DFT results

We ran HSE06 on an ultrathin sheet of PbCdSn2S4 (No. 6) (1 monolayer) and found that its calculated smallest direct gap is 1.028 eV. We ran PBEsol on HfO2 (hafnium oxide) (No. 29) ((100) in-plane biaxial strain of -1%) and found that its calculated band gap is 4.40 eV. Experiment gives unstrained HfO2 (phase not stated) a band gap of 5.65 eV (300 K). We ran r2SCAN+rVV10 on a V3Ge (100) [Pm-3n]/GeSe (100) [Pnma] junction and found that its shortest distance across is 2.41 Å and its interface dipole is -0.27 eV. We ran r²SCAN on Sc2Rh5GeB2 (No. 127) (remark: metallic, and in good metals electrons carry most of the heat) and found that its bulk over shear modulus is 2.06, its longitudinal sound speed is 6.35 km/s, its transverse sound speed is 3.45 km/s, its mean sound speed is 3.85 km/s, its Debye temperature is 485 K and its minimum lattice thermal conductivity is 1.3 W/(m K).